[MS-PBEl] AlBiMg2O6 (R3): unit-cell volume (hexagonal axes) = 329.9 Å³, number of atoms in the cell = 30, volume per atom = 11.00 Å³
[DFT-PBEsol] BeHgTe3Zn (P3m1): unit cell volume (6 atoms) = 168.3 Å³
[PET-OMAD-S (machine-learned potential)] Al2GaN3 (I-4m2): unit cell volume (Z = 2) = 129.4 Å³
[DFT-PBEsol] CoHfNi2Si4 (Pm): volume of the conventional unit cell = 102.7 Å³, number of formula units Z = 1
[DFT-r2SCAN] BGaW (Cmcm): unit cell volume (Z = 4) = 139.1 Å³
[GFN1-xTB (tight binding)] ZrWS2Se2 (Pm) (remark: doubtful: it relaxed to a cell whose proportions differ from the given one's by over 8%): unit cell volume = 242.8 Å³, number of formula units Z = 2
[SOGGA] Pb3SSe2 (C2/m): unit cell volume (Z = 2) = 325.6 Å³, volume per atom = 27.13 Å³
[DFT-PBEsol] GaIrZn (P-62m): volume of the unit cell = 129.3 Å³, number of formula units Z = 3
[PET-OMAD-S+D3(BJ) (machine-learned potential)] AlGaO3 (Cm): unit cell volume (20 atoms) = 196.8 Å³, volume per atom = 9.840 Å³
[DFT-r2SCAN] CLa2NiPd (P4/mmm): cell volume = 102.6 Å³, number of formula units Z = 1
[DFT-r2SCAN] Sc3ReO (R-3c): volume of the unit cell (hexagonal axes) = 483.6 Å³, number of formula units Z = 6
[DFT-r2SCAN] A15 Nb3Te: unit cell volume = 146.3 Å³, number of atoms in the cell = 8
[DFT-r2SCAN] CaLa2O6Ti (R3) (remark: doubtful): unit cell volume (hexagonal axes, 30 atoms) = 407.9 Å³
[DFT-r2SCAN] F7PdScZn (C2221): cell volume (40 atoms) = 522.0 Å³
[PBE+SOC] AlB2-type B2Lu: unit cell volume = 33.60 Å³, number of atoms in the cell = 3, volume per atom = 11.20 Å³
[r2SCAN+U] Al7Fe9O24 (P1): volume of the unit cell (Z = 1) = 400.8 Å³
[PBE+D3(BJ)] Sb2Te3 (R-3m): unit-cell volume (hexagonal axes, Z = 3) = 471.7 Å³
[DFT-PBEsol] Ag5Au (P-62m): unit cell volume = 100.4 Å³, number of atoms in the cell = 6
[PET-OMat-S (machine-learned potential)] Fe2Mn2Ni5Pt (P4mm): unit cell volume = 120.9 Å³, number of formula units Z = 1
[optB88-vdW] L12 Pt3Y (Pm-3m): unit cell volume (4 atoms) = 70.21 Å³
[r2SCAN+U] F6MgNi (R-3): unit cell volume (hexagonal axes, Z = 3) = 263.0 Å³, volume per atom = 10.96 Å³
[DFT-r2SCAN] Ge2Sr (P6/mmm): unit cell volume (3 atoms) = 77.04 Å³
[PET-MAD-S 1.6 (machine-learned potential)] Al3PAsSb (P3m1): unit cell volume = 145.0 Å³, number of atoms in the cell = 6
[OFR2] TaNbWRu (P4mm): volume of the conventional unit cell = 64.38 Å³, number of formula units Z = 1, volume per atom = 16.10 Å³